r²SCAN+U gives FeCrV4O12 in C2 a shear modulus of 40.3 GPa, a Young's modulus of 102 GPa, a Poisson ratio of 0.26, a density of 3.55 g/cm³, a hydrostatic bulk modulus of 67.6 GPa and a universal anisotropy index of 0.55.
HSE06 predicts that RbBiMnF6 in P312 has a sizes of the largest moments within atomic spheres (Mn) of 4.29 μB.
r²SCAN+rVV10 gives MnVS4 in C2/m a colour CIELAB (L*) of 68, a colour CIELAB (a*) of 0.00, a colour CIELAB (b*) of 3 and a colour CIELAB (C*) of 3.
r²SCAN predicts that In4P6N12S in Cm has a mean Bader charge (In) of 1.19 e, a mean Bader charge (P) of 3.64 e, a mean Bader charge (N) of -2.14 e and a mean Bader charge (S) of -0.89 e.
r²SCAN+SOC predicts that conduction electrons in AgCdInSe3 in Cm (remark: The undoped crystal's own electrons and holes change the coefficient by 10 μV/K or more up to 10¹⁸ per cm³ at 600 K and up to 10¹⁹ at 900 K, and the second set's often at heavier doping and lower temperature too. Those values hang on the gap, and on giving electrons and holes the same relaxation time. r2SCAN usually makes a gap too narrow. HSE06 gives these bands a gap of 0.71 eV) has a Seebeck coefficient at 600 K (doping 1e+18 per cm³) of -130 μV/K and a Seebeck coefficient at 600 K (doping 1e+19 per cm³) of -106 μV/K.
r²SCAN+SOC predicts that holes in TiGeO4 in I-4m2 has a Seebeck coefficient at 900 K (doping 1e+18 per cm³) of 870 μV/K, a Seebeck coefficient at 900 K (doping 1e+19 per cm³) of 672 μV/K, a Seebeck coefficient at 900 K (doping 1e+20 per cm³) of 474 μV/K and a Seebeck coefficient at 900 K (doping 1e+21 per cm³) of 284 μV/K.
r²SCAN predicts that SrMgPdSi2 in I-4m2 has an electrons per atom (filled shells, Pd 4d) of 9.4, a band centre from the Fermi level (filled shells, Pd 4d) of -3.11 eV, an electrons per atom (filled shells, Si 3p) of 3.6 and a band centre from the Fermi level (filled shells, Si 3p) of -2.47 eV.
r²SCAN gives BaMg2Ge2 in I4/mmm a plasma energy (a) of 1.9 eV and a plasma energy (c) of 1.9 eV.
r²SCAN predicts that Cu2Au2Ge in C2/m has an electrons per atom (filled shells, Ge 4p) of 3.2 and a band centre from the Fermi level (filled shells, Ge 4p) of -4.45 eV.
r²SCAN+SOC predicts that Ag3CrO4F in P-43m (remark: The undoped crystal's own electrons and holes change the coefficient by 10 μV/K or more up to 10¹⁸ per cm³ at 900 K, and the second set's often at heavier doping and lower temperature too. Those values hang on the gap, and on giving electrons and holes the same relaxation time. r2SCAN usually makes a gap too narrow. HSE06 gives these bands a gap of 2.45 eV) has a undoped conductivity over relaxation time (900 K) of 0.0023 ×10¹⁸ per Ω m s.
r²SCAN+SOC gives CoIr in Pmmn a magnetic anisotropy constant of 7.32 MJ/m³, a magnetic anisotropy energy of 1.2 meV per magnetic atom, a magnetic anisotropy field of 18 T, a magnetic hardness parameter of 2.97, a bound on the energy product of 207 kJ/m³ and a spin magnetisation of 1.02 T.
r²SCAN gives LaMg8Al4 in I4/mmm a unscreened plasma energy of free electrons of 4.83 eV, a least unscreened plasma energy over polarisations of 3.98 eV, a lowest plasmon of 12.12 eV, a plasmonic quality −ε1/ε2 at 633 nm of 0.84, a sunlight absorbed by an opaque piece of 24 % and a daylight through a 10 nm film of 16 %.
r²SCAN gives YNiSiN in P4/nmm an absorption of a small sphere in water (400 to 700 nm) of 13 μm²/μm³ and an absorption of a small sphere in water (700 to 1350 nm) of 15 μm²/μm³.
r²SCAN predicts that double perovskite NaNd2IrO6 (300 K) has a lattice thermal conductivity (a) of 2.8 W/(m K), a lattice thermal conductivity (b) of 3.3 W/(m K) and a lattice thermal conductivity (c) of 2.9 W/(m K).
r²SCAN+rVV10 predicts that MgPd3 in P63/mmc has a theoretical band gap of 0.00 eV.
r²SCAN gives germanium disulfide (GeS2) in P21/c (remark: doubtful: it includes the strain energy of another functional's geometry) a formation energy of -0.40 eV per atom. Experiment gives GeS2 (phase not stated) a formation enthalpy of -125.4 kJ/mol (298 K).